LaNi5P3 in Cmcm by r2SCAN meta-GGA → plasma frequency 2.47 eV, Fermi velocity vF (rms) 2.18 ×10⁵ m/s, resistivity–mean free path product (ρλ) 19.4 ×10⁻¹⁶ Ω m², minimum unscreened plasma frequency 2.08 eV, largest principal value of ωp 2.92 eV, resistivity–mean free path product along the best axis 14.8 ×10⁻¹⁶ Ω m²
NbMo₇ in No. 123 by r2SCAN meta-GGA → plasma frequency 6.70 eV, Fermi velocity vF (rms) 7.86 ×10⁵ m/s, resistivity–mean free path product (ρλ) 9.39 ×10⁻¹⁶ Ω m², minimum unscreened plasma frequency 6.69 eV, largest principal value of ωp 6.73 eV, resistivity–mean free path product along the best axis 9.29 ×10⁻¹⁶ Ω m²
Y₄Pd₁₅Bi in No. 123 by r2SCAN meta-GGA → plasma frequency 3.37 eV, Fermi velocity vF (rms) 5.72 ×10⁵ m/s, resistivity–mean free path product (ρλ) 26.6 ×10⁻¹⁶ Ω m², minimum unscreened plasma frequency 2.86 eV, largest principal value of ωp 3.60 eV, resistivity–mean free path product along the best axis 23.2 ×10⁻¹⁶ Ω m²
TiFe₄Si₂ in No. 136 by r2SCAN meta-GGA → plasma frequency 3.04 eV, Fermi velocity vF (rms) 2.74 ×10⁵ m/s, resistivity–mean free path product (ρλ) 16.7 ×10⁻¹⁶ Ω m², minimum unscreened plasma frequency 2.34 eV, largest principal value of ωp 4.09 eV, resistivity–mean free path product along the best axis 9.59 ×10⁻¹⁶ Ω m²
EuTiN₂ in No. 59 by r2SCAN meta-GGA → plasma frequency 1.21 eV, Fermi velocity vF (rms) 1.92 ×10⁵ m/s, resistivity–mean free path product (ρλ) 84.5 ×10⁻¹⁶ Ω m², minimum unscreened plasma frequency 0.46 eV, largest principal value of ωp 1.54 eV, resistivity–mean free path product along the best axis 50.9 ×10⁻¹⁶ Ω m²
SrCa₂Zn₃ in No. 123 by r2SCAN meta-GGA → plasma frequency 5.20 eV, Fermi velocity vF (rms) 6.32 ×10⁵ m/s, resistivity–mean free path product (ρλ) 13.0 ×10⁻¹⁶ Ω m², minimum unscreened plasma frequency 4.67 eV, largest principal value of ωp 5.45 eV, resistivity–mean free path product along the best axis 11.7 ×10⁻¹⁶ Ω m²
Ca₈Pt₂Bi in No. 12 by r2SCAN meta-GGA → plasma frequency 2.13 eV, Fermi velocity vF (rms) 3.23 ×10⁵ m/s, resistivity–mean free path product (ρλ) 37.8 ×10⁻¹⁶ Ω m², minimum unscreened plasma frequency 1.88 eV, largest principal value of ωp 2.33 eV, resistivity–mean free path product along the best axis 31.2 ×10⁻¹⁶ Ω m²
La₂Ni₃PtGa₄ in No. 115 by r2SCAN meta-GGA → plasma frequency 3.49 eV, Fermi velocity vF (rms) 3.55 ×10⁵ m/s, resistivity–mean free path product (ρλ) 15.4 ×10⁻¹⁶ Ω m², minimum unscreened plasma frequency 2.67 eV, largest principal value of ωp 3.84 eV, resistivity–mean free path product along the best axis 12.8 ×10⁻¹⁶ Ω m²
Mo₂B₃ in No. 63 by r2SCAN meta-GGA → plasma frequency 5.68 eV, Fermi velocity vF (rms) 5.44 ×10⁵ m/s, resistivity–mean free path product (ρλ) 8.84 ×10⁻¹⁶ Ω m², minimum unscreened plasma frequency 3.96 eV, largest principal value of ωp 6.71 eV, resistivity–mean free path product along the best axis 6.56 ×10⁻¹⁶ Ω m²
HoNi₁₀Si₂ in No. 129 by r2SCAN meta-GGA → plasma frequency 2.53 eV, Fermi velocity vF (rms) 1.95 ×10⁵ m/s, resistivity–mean free path product (ρλ) 17.1 ×10⁻¹⁶ Ω m², minimum unscreened plasma frequency 2.19 eV, largest principal value of ωp 2.68 eV, resistivity–mean free path product along the best axis 16.0 ×10⁻¹⁶ Ω m²
Ca3Ir4Ge4 in I-43m by r2SCAN meta-GGA → plasma frequency 2.14 eV, Fermi velocity vF (rms) 2.27 ×10⁵ m/s, resistivity–mean free path product (ρλ) 31.0 ×10⁻¹⁶ Ω m²
YFeRhGe2 in I-4m2 by r2SCAN meta-GGA → plasma frequency 1.92 eV, Fermi velocity vF (rms) 2.70 ×10⁵ m/s, resistivity–mean free path product (ρλ) 38.6 ×10⁻¹⁶ Ω m², minimum unscreened plasma frequency 1.78 eV, largest principal value of ωp 2.17 eV, resistivity–mean free path product along the best axis 29.0 ×10⁻¹⁶ Ω m²
SrGaSi in Pmmm by r2SCAN meta-GGA → plasma frequency 3.79 eV, Fermi velocity vF (rms) 6.30 ×10⁵ m/s, resistivity–mean free path product (ρλ) 22.3 ×10⁻¹⁶ Ω m², minimum unscreened plasma frequency 2.81 eV, largest principal value of ωp 4.25 eV, resistivity–mean free path product along the best axis 17.4 ×10⁻¹⁶ Ω m²
ZrNi₄B₄ in No. 137 by r2SCAN meta-GGA → plasma frequency 4.00 eV, Fermi velocity vF (rms) 3.46 ×10⁵ m/s, resistivity–mean free path product (ρλ) 11.7 ×10⁻¹⁶ Ω m², minimum unscreened plasma frequency 3.55 eV, largest principal value of ωp 4.21 eV, resistivity–mean free path product along the best axis 10.9 ×10⁻¹⁶ Ω m²
Zr6CoPt2 in Amm2 by r2SCAN meta-GGA → plasma frequency 2.60 eV, Fermi velocity vF (rms) 2.35 ×10⁵ m/s, resistivity–mean free path product (ρλ) 19.1 ×10⁻¹⁶ Ω m², minimum unscreened plasma frequency 1.80 eV, largest principal value of ωp 3.68 eV, resistivity–mean free path product along the best axis 10.4 ×10⁻¹⁶ Ω m²
LiYPb2 in P4/mmm by r2SCAN meta-GGA → plasma frequency 5.27 eV, Fermi velocity vF (rms) 8.34 ×10⁵ m/s, resistivity–mean free path product (ρλ) 15.9 ×10⁻¹⁶ Ω m², minimum unscreened plasma frequency 4.57 eV, largest principal value of ωp 5.58 eV, resistivity–mean free path product along the best axis 15.1 ×10⁻¹⁶ Ω m²
SrCuVTe₃ in No. 11 by r²SCAN+rVV10 → plasma frequency 0.96 eV, Fermi velocity vF (rms) 1.39 ×10⁵ m/s, resistivity–mean free path product (ρλ) 81.9 ×10⁻¹⁶ Ω m², minimum unscreened plasma frequency 0.62 eV, largest principal value of ωp 1.15 eV, resistivity–mean free path product along the best axis 63.8 ×10⁻¹⁶ Ω m²
Sr8Pd2Pt in C2/m by r2SCAN meta-GGA → plasma frequency 2.09 eV, Fermi velocity vF (rms) 3.75 ×10⁵ m/s, resistivity–mean free path product (ρλ) 44.5 ×10⁻¹⁶ Ω m², minimum unscreened plasma frequency 1.94 eV, largest principal value of ωp 2.28 eV, resistivity–mean free path product along the best axis 38.0 ×10⁻¹⁶ Ω m²
LiLa₂Ge₄Si₂ in No. 65 by r2SCAN meta-GGA → plasma frequency 4.31 eV, Fermi velocity vF (rms) 7.67 ×10⁵ m/s, resistivity–mean free path product (ρλ) 22.3 ×10⁻¹⁶ Ω m², minimum unscreened plasma frequency 1.94 eV, largest principal value of ωp 5.29 eV, resistivity–mean free path product along the best axis 16.1 ×10⁻¹⁶ Ω m²
Sr3CaMg4 in P4/mmm by r2SCAN meta-GGA → plasma frequency 4.49 eV, Fermi velocity vF (rms) 5.67 ×10⁵ m/s, resistivity–mean free path product (ρλ) 15.1 ×10⁻¹⁶ Ω m², minimum unscreened plasma frequency 4.39 eV, largest principal value of ωp 4.55 eV, resistivity–mean free path product along the best axis 14.9 ×10⁻¹⁶ Ω m²
Ce6US12 in R-3 by r²SCAN+rVV10 → plasma frequency 0.10 eV, Fermi velocity vF (rms) 0.09 ×10⁵ m/s, resistivity–mean free path product (ρλ) 419 ×10⁻¹⁶ Ω m², minimum unscreened plasma frequency 0.10 eV, largest principal value of ωp 0.11 eV, resistivity–mean free path product along the best axis 394 ×10⁻¹⁶ Ω m²
Sr₂CaUAs₄ in No. 10 by r²SCAN+rVV10 → plasma frequency 1.20 eV, Fermi velocity vF (rms) 2.50 ×10⁵ m/s, resistivity–mean free path product (ρλ) 89.6 ×10⁻¹⁶ Ω m², minimum unscreened plasma frequency 0.70 eV, largest principal value of ωp 1.61 eV, resistivity–mean free path product along the best axis 46.8 ×10⁻¹⁶ Ω m²
FeTaTe₂ in No. 14 by r²SCAN+rVV10 → plasma frequency 1.07 eV, Fermi velocity vF (rms) 2.36 ×10⁵ m/s, resistivity–mean free path product (ρλ) 109 ×10⁻¹⁶ Ω m², minimum unscreened plasma frequency 0.73 eV, largest principal value of ωp 1.39 eV, resistivity–mean free path product along the best axis 64.2 ×10⁻¹⁶ Ω m²
Ba₃Ag₉Au₂ in No. 71 by r2SCAN meta-GGA → plasma frequency 3.96 eV, Fermi velocity vF (rms) 6.78 ×10⁵ m/s, resistivity–mean free path product (ρλ) 22.4 ×10⁻¹⁶ Ω m², minimum unscreened plasma frequency 3.63 eV, largest principal value of ωp 4.42 eV, resistivity–mean free path product along the best axis 18.7 ×10⁻¹⁶ Ω m²